## yttrium gold germanide (YAuGe) (P63mc)
revPBE results
E_f: -0.83 eV atom⁻¹

## ZnS (P3m1), In on Zn's site, site 1b at 1/3 2/3 0.38, in the growth that favours it most
r2SCAN with HSE06 band edges results
remark: further charges may be stable
defect formation energy at mid-gap: 0.16 eV

## rubidium cadmium palladium bromide (RbCdPdBr6) (C2)
HSE results
max abs(m) in Pd atomic spheres: 0.52 μB
max abs(m) in Br atomic spheres: 0.15 μB

## C13H12S2 (P21212)
r2SCAN+rVV10 results
effective mass of electrons: 4.50 m0